Calculated properties

According to OFR2, LaAu₂ZnCd (space group No. 22) (remark: doubtful: it includes the strain energy of another functional's geometry) has an energy relative to the composition-weighted average of LaAu₂Zn₂ and LaAu₂Cd₂ in their I4/mmm forms of 20.28 meV per atom.